compound, symmetry, theory, n(N 2p) per atom summed over filled states, "nitrogen 2p band centre (filled states only, valence band top at zero) [eV]", n(Cl 3p) per atom summed over filled states, "chlorine 3p band centre (filled states only, valence band top at zero) [eV]"
C6H3ClN2O4, P21/c, r²SCAN+rVV10, 1.9, -7.69, 5.0, -2.51